Computed values

Task: estimate the DFT (PBEsol) result for Hf3ZrO8 (space group P-43m, no. 215).
Answer: unit cell volume 130.4 Å³ and number of formula units Z 1

Task: estimate the DFT (PBE) result for KScZr2O6 (space group P4/mmm, no. 123).
Answer: unit cell volume 137.6 Å³, number of formula units Z 1 and volume per atom 13.76 Å³

Task: estimate the PET-MAD-S 1.6 (machine-learned potential) result for Nb3Al2Mo4 (space group P-3m1, no. 164).
Answer: conventional cell volume 147.1 Å³, number of atoms in the cell 9 and volume per atom 16.35 Å³

Q: What does r2SCAN meta-GGA give for Ta3Nb3As3Sb2P (space group C2, no. 5)?
A: The cell volume V is 442.9 Å³ and the number of atoms in the cell is 24.